DFT results

| Compound | Symmetry | System | Functional | Remark | Result |
|---|---|---|---|---|---|
| Cu2Sr3As4 | #12 | - | DFT (r2SCAN) | - | reflectivity at 450 nm 43 %; reflectivity at 550 nm 44 %; reflectivity at 633 nm 42 %; reflectivity at 650 nm 42 % |
| Ir3Co3Sc2B4 | #191 | superlattice, 1/1 stacking | DFT-PBEsol | - | enthalpy of formation -0.55 eV/atom |
| GaCa6N5 | #193 | nitrogen self-interstitial, Δμ at the growth limit of lowest defect ΔH_f | r2SCAN with HSE06 band edges | further charges may be stable | defect formation energy of the 0 charge state for E_F at the valence band edge 2.02 eV; defect formation energy of the -1 charge state for E_F at the valence band edge 3.87 eV; defect formation energy of the -2 charge state for E_F at the valence band edge 5.67 eV |
| Cr3SCl7 | P3m1 | - | hybrid DFT (HSE06) | - | computed band-gap energy 3.18 eV |
| Ga3InP3Sb | #6 | - | DFT (r2SCAN) | - | enthalpy of formation -0.33 eV/atom |
| Zr3TeSe2 | P-62m | - | DFT (r2SCAN) | - | net magnetization 0.00 μB per atom |
| YRbGeS4 | #11 | - | r2SCAN+rVV10 shifted to the HSE06 gap | - | threshold energy for direct absorption of 1 per micrometer 3.68 eV; computed absorption threshold measured from the band-gap energy 0.54 eV; threshold energy for direct absorption of 10 per micrometer 4.24 eV; 589 nm absorption coefficient due to k-conserving transitions 0.00 per μm; ideal solar conversion efficiency of a 0.5 micron thick PV cell without phonon-assisted absorption 0.8 % |
| SiTe | Cm | - | r2SCAN+rVV10 | elastically unstable | single-crystal elastic constant C44 -1.1 GPa; single-crystal elastic constant C55 19.8 GPa; single-crystal elastic constant C66 17.3 GPa; single-crystal elastic constant C15 -2.7 GPa; single-crystal elastic constant C25 4.3 GPa; single-crystal elastic constant C35 -21.6 GPa |
| V2O3F3 | #1 | - | r2SCAN+U | - | atomic volume 12.5 Å3/atom |
| RhGeRuO6 | #102 | - | DFT (r2SCAN) | - | average Bader charge of Rh 1.64 e; average Bader charge of Ge 2.53 e; average Bader charge of Ru 1.98 e; average Bader charge of O -1.03 e |
| In3AgRh2 | #123 | - | DFT (LDA) | - | enthalpy of formation -0.26 eV/atom |
| Ta2HfBaO8 | #164 | - | CHGNet 0.3.0 (machine-learned potential) | - | lowest zone-center optical phonon frequency (negative if imaginary) -67.42 cm^-1 |